Calculated properties

According to r2SCAN+rVV10, NaSr2SbO (space group P4/mmm) has a unit cell volume (5 atoms) of 121.6 Å³.

At the HSE06 hybrid DFT level, Zr2NbFe2 (space group Immm, No. 71) shows a volume of the unit cell of 167.4 Å³, a number of formula units Z of 2 and a volume per atom of 16.74 Å³.

At the HSE06 hybrid DFT level, CaLaFe4Si4 (space group P4/mmm, No. 123) shows a volume of the unit cell (10 atoms) of 156.5 Å³.

At the DFT (PBEsol) level, BaRhO6I (space group P312) (remark: doubtful: two programs disagree under PBEsol) shows a conventional cell volume (Z = 1) of 139.9 Å³ and a volume per atom of 15.54 Å³.

At the r2SCAN meta-GGA level, K16Na16(TeSeO2)(TeO3)15 (space group P1, No. 1) shows a unit-cell volume (Z = 1) of 1837 Å³.

At the r2SCAN meta-GGA level, L12 ScAl3 shows a volume of the unit cell of 68.12 Å³ and a number of atoms in the cell of 4.

At the DFT (PBE) level, AgWO3 (space group Pm-3m, No. 221) shows a cell volume of 61.24 Å³, a number of atoms in the cell of 5 and a volume per atom of 12.25 Å³.

According to r2SCAN meta-GGA, CsCa3Ge4 (space group Pmmn, No. 59) has a conventional cell volume of 449.1 Å³ and a number of atoms in the cell of 16.